Computed values

r2SCAN+rVV10 predicts that CuZn$_2$GaTe$_4$ in I-42m, #121 (temp. 300 K) has a lattice thermal conductivity within one 100 nm grain (a) of 5.5 W/(m K), a lattice thermal conductivity within one 100 nm grain (b) of 5.5 W/(m K) and a lattice thermal conductivity within one 100 nm grain (c) of 4.9 W/(m K).
DFT (r2SCAN) predicts that ZrPdAl$_5$ in P4/mmm, #123 has a shear modulus of 64.2 GPa, a Young's modulus of 163 GPa, a Poisson ratio of 0.27, a density of 4.61 g/cm³, a hydrostatic bulk modulus of 115 GPa and a universal anisotropy index of 0.16.